First-principles data

Formula  Symmetry  Method  Remark  Result
Ni2 S6 Ta9  No. 189  r2SCAN+rVV10  -  unit cell volume (Z = 1) 298.7 Å³; volume per atom 17.57 Å³
Bi1 Cd1 Sb1 Zn2  No. 164  PBEsol  -  unit cell volume (10 atoms) 241.6 Å³; volume per atom 24.16 Å³
Mo1 W1  No. 25  r2SCAN  -  unit cell volume 126.2 Å³; number of formula units Z 4
Sc3AlN4  C2/m  PBE  -  unit cell volume 172.5 Å³; number of formula units Z 2
Cs2 La2 S3  No. 187  r2SCAN+rVV10  -  unit cell volume 506.0 Å³; number of formula units Z 2
Al3 Mg1 Pd4  No. 229  PBEsol  -  unit cell volume 229.9 Å³; number of atoms in the cell 16; volume per atom 14.37 Å³
C4 Nb2 Ta1 V1  No. 166  SG4  -  unit cell volume (hexagonal axes) 250.1 Å³; number of formula units Z 3
Ge2 In3 Nb1 O14 Sr3  No. 150  r2SCAN  -  unit cell volume (Z = 1) 342.2 Å³
Hf1 O8 Zr3  No. 121  r2SCAN  -  unit cell volume 270.0 Å³; number of atoms in the cell 24
Ge3 Mn7  No. 139  r2SCAN+rVV10  -  unit cell volume (20 atoms) 274.6 Å³
Co1 Cs5 O2 S1  No. 123  r2SCAN  -  unit cell volume (9 atoms) 321.6 Å³
cubic Laves phase SrRh2  -  PBEsol  -  unit cell volume (Z = 8) 443.7 Å³; volume per atom 18.49 Å³
NaKCl2  P4/mmm  revPBE  -  unit cell volume 121.4 Å³; number of atoms in the cell 4; volume per atom 30.34 Å³
Li4 Mg1 O3  No. 166  r2SCAN  -  unit cell volume (hexagonal axes, Z = 3) 197.3 Å³; volume per atom 8.220 Å³
Ir1 Ni1  No. 59  r2SCAN  -  unit cell volume (Z = 2) 50.36 Å³
C1 Ga1 Zr2  No. 166  PBEsol  -  unit cell volume (hexagonal axes, Z = 3) 197.5 Å³
Ge1 Si3  No. 12  GFN1-xTB (tight binding)  -  unit cell volume 360.8 Å³; number of formula units Z 4; volume per atom 22.55 Å³
Cs2AgRhCl6  P-3m1  PET-OMAD-S (machine-learned potential)  -  unit cell volume 284.0 Å³; number of formula units Z 1
Au3 Mn2  No. 139  rSCAN  -  unit cell volume (Z = 2) 166.7 Å³; volume per atom 16.67 Å³
high-pressure rhombohedral KO3Cl  -  SevenNet-0 (machine-learned potential)  doubtful: it relaxed to a cell whose proportions differ from the given one's by over 8%  unit cell volume (hexagonal axes) 268.5 Å³; number of atoms in the cell 15; volume per atom 17.90 Å³
CdCo2O4  Fd-3m  PBE  -  unit cell volume 600.8 Å³; number of formula units Z 8; volume per atom 10.73 Å³
Pd2AuBi  Fm-3m  r2SCAN  -  unit cell volume 291.5 Å³; number of atoms in the cell 16; volume per atom 18.22 Å³
O18 Sr8  No. 2  r2SCAN  -  unit cell volume (26 atoms) 376.0 Å³
Al5 Cu1 Ru4  No. 187  MACE-MPA-0 (machine-learned potential)  -  unit cell volume 138.7 Å³; number of atoms in the cell 10; volume per atom 13.87 Å³